First-principles data

Nd1 O4 P1 (space group P6<sub>2</sub>22); r2SCAN meta-GGA; avg. on-site spring constant k of Nd 210 N/m; avg. on-site spring constant k of P 1033 N/m; avg. on-site spring constant k of O 337 N/m
Mn1 S2 Sn1 (space group Pmn2<sub>1</sub>); r2SCAN+rVV10; calculated density 4.25 g/cm³; E<sub>hull</sub> (compound itself excluded from the hull) 22 meV atom⁻¹; cohesive energy per atom 4.06 eV/atom